DFT results

At the r2SCAN meta-GGA level, the (100) facet of orthorhombic platinum tin sulfide (PtSnS) (#29) (terminated by SnS over Pt) shows a calculated gap at face of 0.11 eV.

According to r2SCAN meta-GGA, the (011) facet of orthorhombic lead titanium oxide (PbTi2O5) (#59) (terminated by O over Pb) has a calculated gap at face of 1.99 eV.